r2SCAN gives AlInZn3O6 [R3m] an elastic stiffness constant C11 of 248 GPa, an elastic stiffness constant C12 of 136 GPa, an elastic stiffness constant C13 of 121 GPa, an elastic stiffness constant C33 of 287 GPa, an elastic stiffness constant C44 of 49.2 GPa and an elastic stiffness constant C14 of -4.4 GPa.

r2SCAN predicts that Ca3Sr2Ba2 [R-3m] has an elastic stiffness constant C11 of 26.4 GPa, an elastic stiffness constant C12 of 6.4 GPa, an elastic stiffness constant C13 of 3.0 GPa, an elastic stiffness constant C33 of 31.7 GPa, an elastic stiffness constant C44 of 5.0 GPa and an elastic stiffness constant C14 of 4.5 GPa.